crystal  symmetry  functional  result
zirconium tantalum nitride (Zr6TaN7)  R-3  linear response in r2SCAN  EPC constant λ 1.16
Ge1 I3  Pnma  r2SCAN+rVV10  magnetic moment per atom 0.0 μB/atom
intermetallic NiRh2Pt6  C2/m  r²SCAN  ⟨q_Bader⟩(Ni) 0.55 e; ⟨q_Bader⟩(Rh) 0.22 e; ⟨q_Bader⟩(Pt) -0.17 e
V2In  I4/mmm  r²SCAN  formation energy 0.0 eV/atom